Calculated properties

formula & space group & case & theory & median mean free path Λ of thermal energy carriers [nm] & median velocity of the phonons responsible for heat conduction [km s⁻¹] & thermal-conductivity-weighted median phonon lifetime [ps] \\
\hline
trigonal Sr3Al3Ge2SbO14 & No. 150 & at T = 300 K & r²SCAN & 11 & 2.7 & 4.0 \\